Calculated properties

formula, space group, theory, result
HfIrGe2, "P4/nmm, no. 129", r2SCAN, cell volume V 136.2 Å³; number of formula units Z 2; volume per atom 17.02 Å³
AgCuI2, "I-42d, no. 122", r2SCAN, cell volume V 497.9 Å³; number of formula units Z 4